## HfZrO$_{4}$ (space group Pc), Hf-site Ta neighboring Hf-site Al, ordered arrangement of the alloy atoms
HSE06 results
remark: some electrons of Al_Hf–Ta_Hf(-4) may be the host's own; Al_Hf–Ta_Hf(-4) may not be converged
magnetic moment (q = -4): 0 μ_B